| formula | symmetry | case | functional | remark | result |
|---|---|---|---|---|---|
| elpasolite Cs2NaScF6 | Fm-3m | Sc on Na's site | r2SCAN with HSE06 band edges | - | zero-phonon line energy E_ZPL for capture of a hole by the defect with charge +1 7.05 eV; average phonon energy for hole capture in charge state +1 53 meV; free-to-bound emission peak (radiative hole capture, initial q = +1) 5.46 eV |
| rhombohedral BiI₃ | No. 148 | Biᵢ center | r2SCAN+rVV10 with HSE06 band edges | further charges may be stable | zero-phonon energy for electron capture at a centre of charge 0 1.56 eV; relaxation energy for electron capture in charge state 0 0.34 eV; average phonon energy ⟨ħω⟩ for electron trapping at a defect of charge 0 13 meV; lower-bound estimate of the Huang–Rhys parameter S for electron trapping in charge state 0 26.1; classical activation energy for non-radiative electron capture by a centre of charge 0 1.09 eV; photoluminescence peak energy for radiative recombination of a conduction-band electron with the defect in charge state 0 1.22 eV |